Within MACE-MPA-0 (machine-learned potential), the La-Pd-Ni compound LaPd3Ni2 (P6/mmm) is found to have a conventional cell volume (6 atoms) of 104.1 Å³ and a volume per atom of 17.35 Å³.